Calculated properties

* LaIn3 intermetallic (space group Pm-3m, no. 221): PET-OMAD-S (machine-learned potential) lowest q = 0 optical phonon frequency ν_opt (minus sign if imaginary) 72.42 cm⁻¹, mean linear expansion coefficient α at 300 K 19.82 ppm/K, Gruneisen gamma at 300 K 2.204, C_p(300 K) 102.00 J/(mol K), 298.15 K entropy 191.96 J/(mol K)
* YLuNi2Sb2 (yttrium lutetium nickel antimonide) (space group P-4m2, no. 115): PET-OMAD-S (machine-learned potential) mean linear expansion coefficient α at 300 K 12.01 ppm/K, Gruneisen gamma at 300 K 1.833, C_p(300 K) 146.10 J/(mol K), 298.15 K entropy 214.98 J/(mol K)
* Sr2TiTaO6 (strontium titanium tantalum oxide) (space group I4/m, no. 87): PBEsol, quasi-harmonic to first order, at constant pressure isobaric heat capacity C_p at 300 K (PBEsol) 206 J/(mol K)
* ThBiPo (space group P4/nmm): PET-MAD, harmonic, on a structure that the potential relaxed and DFT didn't upper edge divided by lower edge of the lowest-frequency gap in the phonon spectrum computed with a machine-learning force field (1 without a gap) 1, zero-point energy from a machine-learned potential 15.4 meV/atom, harmonic lattice entropy at 298 K from ML force field phonons 147.9 J/(mol K)
* ZnTi2Se4 (zinc titanium selenide) (space group Fd-3m, no. 227), double counting: fixed, kelvin: 600: PBEsol+DMFT at 600 K with a fixed double counting magnetic-ion character at the poorer band edge in DMFT, set to 0 if gapless or if a wide band determines the gap 0.0 %, electronic heat capacity coefficient by DMFT 36.4 mJ/(mol K²)
* CaRh6Si3B (space group P-6m2, no. 187), temperature: 300: PET-OMAD, anharmonic (SCPH), at 300 K, on a structure that the potential relaxed and DFT didn't MLIP-based SCPH volume V at T = 300 K 13.70 Å^3/atom, vibrational entropy at 300 K from SCPH with a machine-learning potential 292 J/(mol K)
* SrAgAs (space group P63/mmc), element: Sr: PBEsol, harmonic upper bound over lower bound of the lowest phononic bandgap from DFT-PBEsol (taken as 1 without a gap) 1.11, E_ZPE from PBEsol phonons 21.1 meV/atom, PBEsol vibrational entropy S_vib at 298 K 128.1 J/(mol K), phonon band centre of the Sr sublattice (DFT-PBEsol) 104 cm⁻¹, PBEsol ⟨F⟩ of Sr 60 N/m, DFT-PBEsol per-axis ⟨u²⟩^(1/2) of Sr at T = 0 K 0.045 Å
* Ca2PdPt2Be (space group C2/m), element: Be: a learned potential, harmonic, at constant volume, on a structure that the potential relaxed and DFT didn't harmonic heat capacity at 298 K by a learned potential 139.2 J/(mol K)
* sphalerite ZnTe, under 1 GPa pressure: GGA-PBEsol mean linear expansion coefficient α at 300 K 6.890 ppm/K, Gruneisen gamma at 300 K 0.786, C_p(300 K) 48.20 J/(mol K), 298.15 K entropy 81.22 J/(mol K); vs experiment: ZnTe (F-43m) at ambient pressure: standard entropy 78.2 J/(mol K) (298 K); ZnTe (sphalerite, F-43m) at ambient pressure: heat capacity 51 J/(mol K) (298 K); ZnTe (zincblende, F-43m) at ambient pressure: linear thermal expansion coefficient 8.25 10⁻⁶/K (293 K), Grüneisen parameter 0.07 (low-temperature limit, from thermal expansion)
* Be2Al2S5 (beryllium aluminum sulfide) (space group C2, no. 5): PBEsol, harmonic E_ZPE from PBEsol phonons 61.0 meV/atom, PBEsol vibrational entropy S_vib at 298 K 180.9 J/(mol K), constant-volume heat capacity at 298 K (PBEsol, harmonic approximation) 178.2 J/(mol K)
* NaCaGdF6 (sodium calcium gadolinium fluoride) (space group P3, no. 143): PBEsol, harmonic PBEsol vibrational entropy S_vib at 298 K 221.4 J/(mol K), PBEsol-calculated frequency of the lowest-lying cell-doubling phonon (negative for an unstable mode) 69 cm⁻¹, highest Γ-point phonon frequency without LO-TO splitting (PBEsol) 418 cm⁻¹, ⟨ω_ph⟩ from PBEsol 244 cm⁻¹, E_ZPE from PBEsol phonons 45.3 meV/atom, upper bound over lower bound of the lowest phononic bandgap from DFT-PBEsol (taken as 1 without a gap) 1
* Li6AlCrO4F4 (space group P2/m, no. 10): harmonic phonons (r2SCAN+U, with PBEsol+U's Born charges) first phononic bandgap edge ratio f_upper/f_lower from r2SCAN+U (1 when there is no gap) 1, zero-point energy (r2SCAN+U) 70.7 meV/atom, r2SCAN+U vibrational entropy S_vib at 298 K 242 J/(mol K), C_V at 298 K (harmonic, r²SCAN+U) 301 J/(mol K)